Crystal	Symmetry	Theory	Remark	Result
HfO3Pb	R3m, no. 160	r2SCAN-L	-	conventional cell volume (hexagonal axes) 214.4 Å³; number of atoms in the cell 15; volume per atom 14.29 Å³
Au13CdInMgNi2	P3, no. 143	r²SCAN	-	conventional cell volume (Z = 1) 306.4 Å³; volume per atom 17.02 Å³
Fe3GaSe6	P63, no. 173	r²SCAN	-	conventional cell volume (20 atoms) 495.4 Å³; volume per atom 24.77 Å³
PdPt3S8	C2/m, no. 12	r²SCAN	-	conventional cell volume 432.0 Å³; number of formula units Z 2
Ca3Mg9Ag2	Immm	r²SCAN	-	conventional cell volume 706.7 Å³; number of atoms in the cell 28
CdInPdRu	F-43m, no. 216	HSE	-	conventional cell volume (Z = 4) 265.8 Å³; volume per atom 16.61 Å³
Ga2Ho	Fd-3m, no. 227	GGA-PBEsol	doubtful: the cells may be in different spin or electronic states, so their differences needn't come from the stated change	conventional cell volume (Z = 8) 449.0 Å³
HfMgO6SiZn	R3, no. 146	MACE-MPA-0 (machine-learned potential)	-	conventional cell volume (hexagonal axes) 309.4 Å³; number of atoms in the cell 30
Fe2IrSi	F-43m, no. 216	r²SCAN	-	conventional cell volume 194.9 Å³; number of atoms in the cell 16
CaCu5	P6/mmm, no. 191	r²SCAN	-	conventional cell volume 88.26 Å³; number of formula units Z 1; volume per atom 14.71 Å³
Ga2SiZr	P4/mmm, no. 123	DFT-LDA	-	conventional cell volume (4 atoms) 64.36 Å³
NbV3S10	Pm	r2SCAN+D3(BJ)	-	conventional cell volume (14 atoms) 292.8 Å³
F6IrPb	R-3, no. 148	vdW-DF-cx	-	conventional cell volume (hexagonal axes) 351.8 Å³; number of formula units Z 3; volume per atom 14.66 Å³
L12-ordered CoPd3	-	MACE-MPA-0 (machine-learned potential)	-	conventional cell volume 58.36 Å³; number of formula units Z 1; volume per atom 14.59 Å³
ZrIr2Zn	Fm-3m	GGA-PBEsol	-	conventional cell volume (Z = 4) 246.6 Å³; volume per atom 15.41 Å³
InTh2	I4/mcm, no. 140	r²SCAN	-	conventional cell volume 370.1 Å³; number of atoms in the cell 12